Simulation summary

NiSrN (P4_2/mmc)
functional: a learned potential, harmonic, on a structure that the potential relaxed and DFT didn't
upper-to-lower edge frequency ratio of the lowest phonon band gap (machine-learning potential, 1 if no gap): 1.61
ZPE (MLIP): 52.6 meV per atom
MLIP vibrational entropy S_vib at 298 K: 76.5 J/(mol K)

TmTe2 (P4/nmm)
functional: r²SCAN+rVV10, harmonic
vib. entropy (298 K, r2SCAN): 139.5 J/(mol K)
minimum r2SCAN phonon frequency at cell-doubling zone-boundary points (negative if imaginary): 33 cm^-1
maximum Γ-point phonon frequency ω_max (r²SCAN, no non-analytic term correction): 178 cm^-1
mean phonon wavenumber at the r²SCAN level: 95 cm^-1
E_ZPE (r2SCAN): 17.6 meV per atom
band-edge frequency ratio f_upper/f_lower of the first phononic bandgap calculated with r2SCAN (1 if no gap exists): 1

MoRuSi (F-43m)
functional: PET-OMAD-S (machine-learned potential)
lowest Γ-point phonon frequency excluding acoustic modes (imaginary reported as negative): 229.3 cm^-1
directionally averaged linear coefficient of thermal expansion (CTE) at 300 K: 6.508 10⁻⁶/K
Grüneisen parameter at 300 K: 1.875
heat capacity at constant pressure (300 K): 67.68 J/(mol K)
entropy at 298.15 K: 75.48 J/(mol K)

D022 Ni3Nb
functional: PET-OMAD-S (machine-learned potential)
entropy at 298.15 K: 114.44 J/(mol K)

fcc Al, at p = 2.5 GPa
functional: DFT-PBEsol
directionally averaged linear coefficient of thermal expansion (CTE) at 300 K: 16.55 10⁻⁶/K
Grüneisen parameter at 300 K: 1.935
heat capacity at constant pressure (300 K): 23.40 J/(mol K)
entropy at 298.15 K: 25.57 J/(mol K)
expt.: Al (Fm-3m) at ambient pressure: linear thermal expansion coefficient 24 10⁻⁶/K (350 K), Grüneisen parameter 2.17 (293 K, from expansion), heat capacity 24.3 J/(mol K) (at STP), standard entropy 28.3 J/(mol K) (298.15 K)

L10 AuPd (P4/mmm)
functional: DFT-PBEsol
directionally averaged linear coefficient of thermal expansion (CTE) at 300 K: 11.29 10⁻⁶/K
Grüneisen parameter at 300 K: 2.488
heat capacity at constant pressure (300 K): 50.48 J/(mol K)
entropy at 298.15 K: 80.20 J/(mol K)

ordered CaSe0.75S0.25 (Pm-3m)
functional: PET-OMAD-S (machine-learned potential)
directionally averaged linear coefficient of thermal expansion (CTE) at 300 K: 16.27 10⁻⁶/K
Grüneisen parameter at 300 K: 1.583
heat capacity at constant pressure (300 K): 48.42 J/(mol K)
entropy at 298.15 K: 67.38 J/(mol K)

MnLuC2 (P6_3/mmc)
functional: a learned potential, quasi-harmonic to first order, at constant pressure, on a structure that the potential relaxed and DFT didn't
molar heat capacity Cp at 300 K using a machine-learning force field: 76.0 J/(mol K)